First-principles data

| Compound | Symmetry | Case | Method | Remark | Absolute Seebeck coefficient S(T = 600 K) at doping level N = 1e+18 cm⁻³ [μV K⁻¹] | Absolute Seebeck coefficient S(T = 600 K) at doping level N = 1e+19 cm⁻³ [μV K⁻¹] | Absolute Seebeck coefficient S(T = 600 K) at doping level N = 1e+20 cm⁻³ [μV K⁻¹] | Absolute Seebeck coefficient S(T = 600 K) at doping level N = 1e+21 cm⁻³ [μV K⁻¹] |
|---|---|---|---|---|---|---|---|---|
| Nb$_{3}$Y$_{11}$O$_{24}$ | #1 | p-type carriers | HSE06 with spin–orbit coupling | The holes are so heavy that they may hop rather than move in bands, which the calculation assumes | 777 | 578 | 380 | 178 |